DFT results

NbVC [P3m1, #156] | PET-OMAD-S (machine-learned potential) | formation energy per atom: -0.49 eV atom⁻¹
Tl2InSb [P4/nmm] | r²SCAN | formation energy per atom: -0.01 eV atom⁻¹
Mo6IrSi [Pm-3, #200] | r²SCAN | formation energy per atom: -0.22 eV atom⁻¹
Ga2NAs [P3m1, #156] | revTPSS | formation energy per atom: -0.07 eV atom⁻¹